formula  symmetry  method  conventional cell volume [Å³]  number of atoms in the cell
Ti3SbN  Cmcm, no. 63  r²SCAN  296.8  20